Computed values

| Compound | Symmetry | Functional | Net magnetic moment [μB per formula unit] |
|---|---|---|---|
| ZnGeAsP | I212121 | r2SCANh | 0.00 |
| NiPt12O16 | P-1 | r2SCAN+U | 2.05 |
| MnRhNiSn | F-43m | PBEsol | 4.2 |
| CsInSiO4 | Pna21 | r2SCAN+rVV10 | 0.00 |